Calculated properties

compound, space group, functional, remark, result
LiPt₂Y, "Fm3̄m, no. 225", r²SCAN, -, magnetic moment per formula unit 0.00 μB
NbO₄Ru, "I4̄m2, no. 119", PBE, doubtful, total spin moment 0.34 μB/formula unit
Al₇O₄₈PtW₁₂, "P1, no. 1", r²SCAN, the magnetic order is undecided, net moment per formula unit 1.00 μB
AuCrPdV, "I4̄m2, no. 119", r²SCAN, -, total magnetic moment per formula unit 0.00 μB